{"formula": "ZrCoH3", "sg": "Cmcm", "xc": "DFT (r2SCAN)", "G [GPa]": 83.6, "modulus of elasticity in tension [GPa]": 211, "Poisson's ratio": 0.26, "density [g cm⁻³]": 6.37, "bulk modulus [GPa]": 148, "elastic anisotropy index Aᵁ": 0.13, "lab value": "density 6.5 g/cm³"}
{"formula": "antifluorite potassium oxide", "xc": "DFT (r2SCAN)", "G [GPa]": 15, "modulus of elasticity in tension [GPa]": 39}
{"formula": "Fe6Ga2B", "sg": "P-62m, #189", "xc": "DFT (r2SCAN)", "G [GPa]": 79, "modulus of elasticity in tension [GPa]": 204}
{"formula": "Ca2CoIr3Ga4", "sg": "P-4m2", "xc": "DFT (r2SCAN)", "G [GPa]": 25.8, "modulus of elasticity in tension [GPa]": 72.1, "Poisson's ratio": 0.40, "density [g cm⁻³]": 9.20, "bulk modulus [GPa]": 111, "elastic anisotropy index Aᵁ": 0.97}
{"formula": "AgNiAlF6", "sg": "P-31c, #163", "xc": "r2SCAN+U", "G [GPa]": 20.5, "modulus of elasticity in tension [GPa]": 55.4, "Poisson's ratio": 0.35, "density [g cm⁻³]": 4.35, "bulk modulus [GPa]": 55.5, "elastic anisotropy index Aᵁ": 1.2}
{"formula": "C12H14CoLiN10O2", "sg": "C2/c, #15", "xc": "r2SCAN+rVV10", "G [GPa]": 6.5, "modulus of elasticity in tension [GPa]": 17.4, "Poisson's ratio": 0.34, "density [g cm⁻³]": 1.46, "bulk modulus [GPa]": 13.5, "elastic anisotropy index Aᵁ": 5.5}
{"formula": "BaTa2V2O11", "sg": "R-3m", "xc": "r2SCAN+U", "G [GPa]": 44, "modulus of elasticity in tension [GPa]": 114}
{"formula": "BaRh3Ge2", "sg": "P6/mmm, #191", "xc": "DFT (r2SCAN)", "G [GPa]": 71.1, "modulus of elasticity in tension [GPa]": 182, "Poisson's ratio": 0.28, "density [g cm⁻³]": 8.94, "bulk modulus [GPa]": 133, "elastic anisotropy index Aᵁ": 0.12}
{"formula": "Sc3Pd4In", "sg": "P4/mmm, #123", "xc": "DFT (r2SCAN)", "G [GPa]": 37.4, "modulus of elasticity in tension [GPa]": 102, "Poisson's ratio": 0.36, "density [g cm⁻³]": 7.93, "bulk modulus [GPa]": 124, "elastic anisotropy index Aᵁ": 0.63}
{"formula": "ZrVF6", "sg": "Fm-3m", "xc": "DFT (r2SCAN)", "G [GPa]": 36, "modulus of elasticity in tension [GPa]": 94}
{"formula": "FeCo2Ga4", "sg": "P4/mmm, #123", "xc": "DFT (r2SCAN)", "G [GPa]": 82, "modulus of elasticity in tension [GPa]": 201}
{"formula": "Cs5TlSc2(BO3)4", "sg": "P-1, #2", "xc": "DFT (r2SCAN)", "G [GPa]": 11, "modulus of elasticity in tension [GPa]": 28}